| Compound | Space group | Theory | Remark | Result |
|---|---|---|---|---|
| tetragonal Ga4Fe5Mn | P4/mmm, No. 123 | OFR2 | another spin order may be lower | magnetic moment per formula unit 4.61 μB |
| orthorhombic MnCu2SiSe2Te2 | Fmm2, No. 42 | DFT-HSE06 | another spin order may be lower | net moment per formula unit 5.00 μB |
| hexagonal Ga4Pd6Ba | P-6m2, No. 187 | DFT-r2SCAN | - | total magnetic moment per formula unit 0.00 μB |
| Nb3Co4Zn | R-3m | DFT-PBEsol | another spin order may be lower | magnetic moment 1.76 μB/formula unit |
| rhombohedral Zr2Sc2KC3Cl2 | R-3m, No. 166 | r²SCAN+rVV10 | - | net magnetisation per formula unit 0.00 μ_B |
| tetragonal FeAlCu2S4 | I-4, No. 82 | DFT-r2SCAN | another spin order may be lower | net moment per formula unit 4.98 μB |
| Nb4VBe2Si | I4/mcm | DFT-r2SCAN | the magnetic order is undecided | total spin moment per formula unit 0.52 μB |
| TiVO4 | Pmc21 | DFT-PBE | other calculations of this phase find no net moment | magnetic moment per formula unit 1.00 μB |
| monoclinic SnB2O5 | C2, No. 5 | DFT-r2SCAN | - | net magnetic moment 0.00 μB per formula unit |
| tetragonal PdFr2Br4 | P4_2/mnm, No. 136 | r²SCAN+rVV10 | - | net magnetisation 0.00 μB per formula unit |
| Na2Er2Hg3 | I4/mmm | r²SCAN+rVV10 | 4f moments left out | total spin moment 0.00 μB per formula unit |
| monoclinic PdFe5 | P2/m, No. 10 | DFT-r2SCAN | another spin order may be lower | net moment per formula unit 14.61 μB |
| NaMg16Zn15HTe31 | Cm | HSEsol | - | magnetic moment per formula unit 0.00 μB |
| trigonal MnMgBr6 | P312, No. 149 | mTASK | another spin order may be lower | magnetic moment 3.00 μB per formula unit |
| hexagonal W3C2 | P6_3/mmc, No. 194 | DFT-r2SCAN | - | total magnetic moment per formula unit 0.00 μB |
| gamma′-Co3Ti | - | DFT-r2SCAN | doubtful | net moment 2.78 μB/formula unit |
| rhombohedral MnCaF6 | R-3, No. 148 | DFT-PBEsol | - | total spin moment 3.00 μB per formula unit |
| Co6B | P4/mbm | DFT-r2SCAN | - | net magnetisation per formula unit 10.03 μ_B |
| orthorhombic Fe2RbSe3 | Cmcm, No. 63 | r²SCAN+rVV10 | - | total magnetic moment 0.00 μB/formula unit |
| hexagonal AlGaFe4N2 | P-6m2, No. 187 | DFT-HSE06 | another spin order may be lower | net magnetisation 0.63 μB per formula unit |
| tetragonal WVO5 | P4/nmm, No. 129 | r²SCAN+U | the magnetic order is undecided | total magnetic moment 1.00 μB/formula unit |
| K3InSb2 | P21/c | r²SCAN+rVV10 | - | total magnetic moment 0.00 μB per formula unit |
| trigonal W2TaN5 | P3m1, No. 156 | DFT-r2SCAN | - | total spin moment 0.00 μB per formula unit |
| orthorhombic Zn2Mn2N | Cmmm, No. 65 | DFT (LDA) | not the ground state | total spin moment 2.97 μB/formula unit |
| tetragonal TiSc4N5 | I4/m, No. 87 | DFT-r2SCAN | - | total magnetic moment 0.00 μB/formula unit |
| monoclinic OsIrSbTe3 | P2_1, No. 4 | DFT-r2SCAN | - | magnetic moment 0.00 μB/formula unit |
| spinel Ti2LiO4 | Fd-3m, No. 227 | DFT-r2SCAN | - | total magnetic moment 0.58 μB/formula unit |
| monoclinic Zr5Sc3Li2N9 | P2/m, No. 10 | DFT-r2SCAN | - | magnetic moment 0.00 μB/formula unit |
| cubic MnS2 | Pa-3, No. 205 | DFT-PBE | other calculations of this phase find no net moment | magnetic moment 1.00 μB per formula unit |
| orthorhombic AlHg2Pd2 | Cmmm, No. 65 | DFT-r2SCAN | - | magnetic moment per formula unit 0.00 μB |
| orthorhombic Co2K2O5 | Fdd2, No. 43 | r²SCAN+U | - | net magnetisation 0.00 μB per formula unit |
| hexagonal RuCr3Nb2 | P6_3/mmc, No. 194 | DFT-r2SCAN | - | net magnetic moment 0.00 μB/formula unit |